Simulation summary

KAsTe₂ (R-3m) by r2SCAN, of the electrons alone, at long wavelengths => birefringence 1.795, refractive index 3.752
GeSiC₂ (P-4m2) by PET-OMAD-S (machine-learned potential) => elastic constant C44 201.1 GPa, Poisson's ratio (Hill average) 0.183, Vickers hardness (empirical estimate) 23.74 GPa, longitudinal speed of sound in a polycrystal 9.312 km/s, transverse speed of sound in a polycrystal 5.803 km/s, elastic Debye temperature 853.7 K
crystal of AlSb with magnesium doping of 10^17.52 per cm³, thermally annealed at 450 °C following 680 °C growth at anion share 0.3 under hydrogen at 10^−1 bar by r2SCAN => log10 of the holes per cm³ 17.46, supersaturation -0.671 eV
Rb2PtTe2 (Immm) by r2SCAN+rVV10 => volume 34.5 Å³/atom
SrCaZn₂Ga₂ (P-3m1), without spin polarization by r²SCAN => density 4.87 g/cm³, cohesive energy 2.54 eV/atom, states at Fermi level 0.294 per eV per atom
FeF3 (R3) by r2SCAN+U => largest atomic moment 4.08 μB; vs expt.: FeF3 (pyrochlore, Fd-3m): ordered moment = 3.32 μB (for Fe, neutron diffraction)
Ca₃Co₂O₆ (C2/m) by r²SCAN => density 4.14 g/cm³, energy above competing phases 138 meV/atom, cohesive energy 5.25 eV/atom
PdAu₂O₄ (Cmmm) by r²SCAN => energy above competing phases 42 meV/atom
RuRh (P-3m1) by r²SCAN => lowest optical phonon at the zone centre (negative if imaginary) 111.5 cm⁻¹
PdMoF7 (Imma) by r2SCAN+U => volume 16.6 Å³/atom
K₂TaSbO₆ (Imma) by HSE => theoretical band gap 4.62 eV
LiOH (P4/nmm) by rev-vdW-DF2 => theoretical band gap of a free layer 3.71 eV